DFT (PBE) run on Ti4Mo2Al3 (P-31m) finished: ΔH_f = -0.33 eV atom⁻¹